CsBa₂BrCl₄ (I4/mcm) by HSE06 hybrid DFT → calculated band gap Eg 6.08 eV